WSiC2 (Pmn21) by MACE-MPA-0 (machine-learned potential) → unit cell volume (8 atoms) 91.91 Å³
Co1 Fe1 Hf1 Sn1 (F-43m) by DFT (r2SCAN) → unit cell volume (Z = 4) 243.7 Å³
InB7P8 (Pmm2) by rev-vdW-DF2 → unit cell volume 278.4 Å³, number of atoms in the cell 16, volume per atom 17.40 Å³
HfPdZn2 (F-43m) by MACE-MPA-0 (machine-learned potential) → unit cell volume (16 atoms) 261.3 Å³
TiAu4 (C2/m) by PET-MAD-S 1.6 (machine-learned potential) → unit cell volume (Z = 2) 174.1 Å³
Al30 Cd1 Sb32 Si1 (P-42m) by r2SCAN+rVV10 → unit cell volume 1875 Å³, number of atoms in the cell 64
Br6 K3 Lu1 (R-3c) by r2SCAN+rVV10 → unit cell volume (hexagonal axes) 2045 Å³, number of formula units Z 6
SrCaMgBiSb (Cmc21) by DFT (r2SCAN) → unit cell volume 646.0 Å³, number of formula units Z 4